DFT results

| compound | space group | functional | heat of formation [eV per atom] | measured |
|---|---|---|---|---|
| Cl$_{6}$InRb$_{2}$Y | P2$_{1}$/c | r2SCAN+rVV10 | -2.23 | - |
| antifluorite sodium telluride | - | HSEsol | -1.04 | formation enthalpy = -82 kcal/mol, or -1.19 eV/atom (CaF2 type, 298 K) |
| Sr2GeO4 | Fddd | r²SCAN | -2.72 | - |
| TaON | Pbca | r²SCAN | -2.10 | - |